Calculated properties

Ba5RhAg2O [Cmc21]; hybrid DFT (HSE06); calculated energy gap 0.0 eV
orthorhombic Ca1 Nb1 O4 Ta1 [#28]; hybrid DFT (HSE06); calculated energy gap 2.0 eV
cubic Al1 Pd1 [#198]; AM05; calculated energy gap 0.0 eV
HgCdSe2 [Cm]; r²SCAN+rVV10; calculated energy gap 0.1 eV
tetragonal Br2 La1 O2 Pu1 [#99]; hybrid DFT (HSE06); calculated energy gap 2.6 eV
NbFe4Co [F-43m]; hybrid DFT (HSE06); calculated energy gap 0.0 eV
ScNi2Pt2Au [Imm2], +1.6% biaxial strain in the (001) plane; DFT (PBEsol); calculated energy gap 0.0 eV
tetragonal ordered Li2Cd0.5Zn0.5Sn [#115]; hybrid DFT (HSE06); calculated energy gap 0.0 eV
orthorhombic ordered Si0.5Ge0.5 [#44], -0.8% biaxial strain parallel to (001); GW (G₀W₀@r²SCAN); calculated energy gap 0.6 eV [experiment: Si0.5Ge0.5 (alloy, amorphous): optical gap = 1.43 eV (film, hydrogenated a-Si,Ge:H, about 50 at.% Ge, magnetron sputtered, Tauc plot)]
gamma-Y2Si2O7 [P21/c]; hybrid DFT (HSE06); calculated energy gap 6.7 eV
Rb12PaO7 [R-3]; hybrid DFT (HSE06); calculated energy gap 0.0 eV
low-pressure magnesium boronitride; RS-DDH; calculated energy gap 3.2 eV